DFT results

## NaAu2F7 [C2/c, monoclinic]
r²SCAN results
average electron effective mass: 6.80 m0

## C4H5N3O5 [P-1, triclinic], under biaxial strain of -3.6% in the (001) plane, other dimensions fixed
rVV10 results
remark: doubtful
average electron effective mass: 7.83 m0

## Rb2PbPuTe4 [P2/m, monoclinic]
r²SCAN+rVV10 results
average electron effective mass: 7.10 m0

## Mg3Cd3Zn2O8 [P4mm]
r²SCAN results
average electron effective mass: 0.29 m0